Calculated properties

Lu3ScCS3 [Amm2, #38] was studied in DFT-r2SCAN, where its conventional cell volume (16 atoms) equals 289.3 Å³.
Ga4PN3 [P-43m, #215] was studied in WC, where its conventional cell volume (8 atoms) equals 110.1 Å³ and its volume per atom equals 13.77 Å³.
disilicon carbide (Si2C) [I-4m2, #119] was studied in DFT-r2SCAN, where its conventional cell volume (12 atoms) equals 156.5 Å³.
NiCu2Sb4 [C2/m, #12] was studied in DFT-PBEsol (remark: doubtful: the cells may differ in a second way, such as a distortion that only some of them made, so their differences needn't come from the stated change), where its conventional cell volume (Z = 2) equals 273.9 Å³.
ZrSSe [P3m1, #156] was studied in r²SCAN+D3(BJ), where its conventional cell volume (Z = 1) equals 72.30 Å³ and its volume per atom equals 24.10 Å³.
Within r²SCAN+rVV10, orthorhombic inverse perovskite Ca3SiO [Pnma, #62] is found to have a conventional cell volume (Z = 4) of 411.2 Å³.
K4PbO4 [P-1, #2] was studied in AM05, where its conventional cell volume (18 atoms) equals 379.1 Å³.
Within DFT-r2SCAN, Sc6NiPd2Zn3 [Cmmm, #65] is found to have a conventional cell volume of 427.1 Å³ and a number of formula units Z of 2.